First-principles data

With DFT-PBEsol, we obtain for CdZn5SSe5 (P3m1) a unit cell volume (Z = 1) of 272.7 Å³.
With DFT (r2SCAN), we obtain for Mg2RhPd (Fm-3m) a unit cell volume (16 atoms) of 241.4 Å³ and a volume per atom of 15.09 Å³.
Calculations on Ba3SiSe2S2O (Cm) with MACE-MPA-0 (machine-learned potential) yield a unit cell volume of 534.9 Å³ and a number of formula units Z of 2.
Calculations on Sr2Se2S (I4_1md) with r2SCAN+rVV10 yield a unit cell volume (Z = 4) of 521.8 Å³.
Calculations on Mo2WCo3AlGe2 (Pm) with DFT (r2SCAN) yield a unit cell volume (9 atoms) of 119.0 Å³.
With TPSS, we obtain for CsCl-type CaPd (Pm-3m) a unit cell volume (2 atoms) of 43.23 Å³ and a volume per atom of 21.61 Å³.
Calculations on Ni2CoAl5 (Imm2) with hybrid DFT (HSE06) yield a unit cell volume of 202.0 Å³ and a number of atoms in the cell of 16.
With DFT-PBEsol, we obtain for CaScCu2Sn2 (P-3m1) a unit cell volume (6 atoms) of 122.8 Å³.
Calculations on LiYSe2 (I4_1/amd) with DFT (r2SCAN) yield a unit cell volume (16 atoms) of 373.8 Å³.
With r2SCAN+rVV10, we obtain for Pt3ZrO (Pm-3m) a unit cell volume (5 atoms) of 78.44 Å³.
With r2SCAN+rVV10, we obtain for CdCm2Se4 (Fd-3m) a unit cell volume (56 atoms) of 1665 Å³.
With DFT (r2SCAN), we obtain for Mg30CdZnO32 (P4/mmm) a unit cell volume of 604.8 Å³ and a number of formula units Z of 1.
Calculations on MnSi (Pm-3m) with DFT-PBEsol yield a unit cell volume of 21.21 Å³ and a number of formula units Z of 1.
Calculations on AgAl3 (P4/nmm) with r2SCAN+D4 yield a unit cell volume of 128.5 Å³ and a number of atoms in the cell of 8.
With DFT (LDA), we obtain for TiTe3 (P4/mmm) a unit cell volume (4 atoms) of 109.2 Å³ and a volume per atom of 27.30 Å³.
Calculations on Fe3Co4Sn (P4/mmm) with LAK yield a unit cell volume (8 atoms) of 104.9 Å³.
Calculations on Cd2HgSeTe2 (Cm) with PET-OMAD-S (machine-learned potential) yield a unit cell volume of 387.0 Å³ and a number of formula units Z of 2.
With DFT-PBE, we obtain for corundum-type In2O3 (R-3c) a unit cell volume (hexagonal axes) of 395.2 Å³ and a number of formula units Z of 6.
With r2SCAN+U, we obtain for MgNi2F6 (P42/mnm) a unit cell volume of 198.9 Å³ and a number of formula units Z of 2.
With DFT (r2SCAN), we obtain for Hg2Zn5S7 (I-4m2) a unit cell volume of 595.0 Å³ and a number of formula units Z of 2.
Calculations on LiMg7AlV6O15 (P1) with r2SCAN+U yield a unit cell volume of 285.0 Å³ and a number of atoms in the cell of 30.
With r2SCANh, we obtain for SnGeO4 (P-42_1m) a unit cell volume of 126.4 Å³ and a number of atoms in the cell of 12.
With MACE-MPA-0+D3(BJ) (machine-learned potential), we obtain for Se4O9 (R-3) a unit cell volume (hexagonal axes) of 1038 Å³ and a number of formula units Z of 6.
With DFT-PBE, we obtain for HfZr4Ti3Si8 (Pm) a unit cell volume of 266.4 Å³, a number of atoms in the cell of 16 and a volume per atom of 16.65 Å³.
Calculations on Th4PNAs2O2 (Pm) with DFT (r2SCAN) (remark: doubtful: this method may have relaxed the cell to another structure than the given one) yield a unit cell volume of 226.3 Å³ and a number of atoms in the cell of 10.
With MACE-MPA-0 (machine-learned potential), we obtain for In2AlPAs2 (Cm) a unit cell volume (12 atoms) of 315.8 Å³ and a volume per atom of 26.32 Å³.
Calculations on Ra2Cu3O4Br2 (I4/mmm) with DFT (r2SCAN) yield a unit cell volume (Z = 2) of 486.6 Å³.
Calculations on Zn3Al (Pm-3m) with DFT-PBEsol yield a unit cell volume of 58.99 Å³ and a number of formula units Z of 1.
With DFT (r2SCAN), we obtain for Cu2GaAlO4 (P-3m1) a unit cell volume of 83.28 Å³ and a number of formula units Z of 1.
With r2SCAN+U, we obtain for K3CuO3 (P-1) a unit cell volume of 237.4 Å³ and a number of atoms in the cell of 14.
With BLYP, we obtain for B2Al4AsSb5 (P3m1) a unit cell volume of 318.0 Å³ and a number of atoms in the cell of 12.
Calculations on PtSnS3Se (P3m1) with PBE+D3(BJ) yield a unit cell volume of 127.0 Å³, a number of formula units Z of 1 and a volume per atom of 21.16 Å³.